compound; space group; case; theory; remark; result
CsBr; P63/mmc, no. 194; -; LDA; -; lowest optical phonon at the zone centre (negative if imaginary) 47.69 cm⁻¹
HfSnSe4; C2/m, no. 12; cell parameters taken from HfSnS4; r2SCAN+D3(BJ); -; lowest optical phonon at the zone centre (negative if imaginary) 43.84 cm⁻¹
Si7Ge9; P3m1; -; Tersoff (force field); -; lowest optical phonon at the zone centre (negative if imaginary) 43.81 cm⁻¹
Ru2Pt; Immm; -; r2SCAN; -; "lowest optical phonon at the zone centre (negative if imaginary) 125.2 cm⁻¹; electron-phonon coupling constant λ 0.410; electrons' mean free path at 300 K 7.455 nm"
PtGe2; Pnnm, no. 58; -2% isotropic strain within the (001) plane; r2SCAN; -; lowest optical phonon at the zone centre (negative if imaginary) 80.62 cm⁻¹
Fe2PtPd; P4/mmm; -; HISS; doubtful: it relaxed to a cell whose proportions differ from the given one's by over 8%; lowest optical phonon at the zone centre (negative if imaginary) 133.1 cm⁻¹
GaAsSiS; P3m1, no. 156; -; SevenNet-l3i5+D3(BJ) (machine-learned potential); -; lowest optical phonon at the zone centre (negative if imaginary) 60.85 cm⁻¹
SrCdAsI; R-3m, no. 166; +2% biaxial strain in (0001), no Poisson relaxation; HSE06+D3(BJ); -; lowest optical phonon at the zone centre (negative if imaginary) 30.45 cm⁻¹